First-principles data

We ran DFT-PBEsol on LiCaSb (Pnma, #62) and found that its cell volume V is 286.0 Å³, its number of atoms in the cell is 12 and its volume per atom is 23.84 Å³.
When ZnCdGa4O8 (C2/m, #12) is calculated with r2SCAN+D3(BJ), the volume of the unit cell (28 atoms) is 300.4 Å³.
When fluorite-type Al2Cu (Fm-3m, #225) is calculated with PET-OMAD-S (machine-learned potential), the unit cell volume is 187.9 Å³, the number of atoms in the cell is 12 and the volume per atom is 15.66 Å³.
We ran PET-MAD-S 1.6 (machine-learned potential) on Ba2Pt2Pd2As3 (I-4m2, #119) and found that its unit cell volume (18 atoms) is 396.7 Å³.
We ran DFT-r2SCAN on SrMg2Ag4 (I4/mmm, #139) and found that its volume of the unit cell is 297.8 Å³ and its number of atoms in the cell is 14.
When Pb4SnTe5 (R-3m) is calculated with DFT-PBEsol, the unit cell volume (hexagonal axes, 30 atoms) is 988.8 Å³ and the volume per atom is 32.96 Å³.
When Sc4InN5 (I4/m, #87) is calculated with PET-OMAD-S (machine-learned potential), the unit cell volume (20 atoms) is 228.4 Å³ and the volume per atom is 11.42 Å³.
We ran MACE-MPA-0 (machine-learned potential) on CaPbHf2O6 (Amm2, #38) and found that its volume of the unit cell is 278.8 Å³, its number of formula units Z is 2 and its volume per atom is 13.94 Å³.
We ran SevenNet-0 (machine-learned potential) on AlPO4 (P-421m, #113) and found that its cell volume is 98.23 Å³ and its number of atoms in the cell is 12.
We ran PET-OMat-S (machine-learned potential) on Cu2CoSnSe4 (Fmm2) and found that its unit-cell volume is 743.4 Å³ and its number of formula units Z is 4.
We ran DFT-PBEsol on Ba2N2At (C2/c) and found that its unit cell volume (20 atoms) is 536.6 Å³.
We ran r2SCAN+rVV10 on CdZnSn2Sb4 (I-4) and found that its conventional cell volume is 523.0 Å³ and its number of atoms in the cell is 16.
We ran PBE+D3 on Ce6Si4S17 (P-1) and found that its unit cell volume is 1230 Å³ and its number of atoms in the cell is 54.
When Te (Cmmm, #65) is calculated with PBE+D3(BJ), the cell volume V is 62.66 Å³ and the number of atoms in the cell is 2.
We ran DFT-r2SCAN on Mg2Ni (Fddd, #70) and found that its volume of the unit cell is 803.0 Å³ and its number of atoms in the cell is 48.
We ran DFT-PBE on Eu9O6N2Cl2 (R-3m, #166) and found that its volume of the conventional unit cell (hexagonal axes) is 1057 Å³ and its number of formula units Z is 3.